DFT results

Mn3FeSb4 (manganese iron antimonide) in Cmce | r2SCAN | largest atomic moment 3.81 μB | magnetisation 0.95 T | size of the spin polarisation at Fermi level 3 % | lead of parallel spins over the best other order 71 meV per magnetic atom
Rb2PdBr5 in I4/mmm | HSEsol | magnetic moment 0.00 μB/atom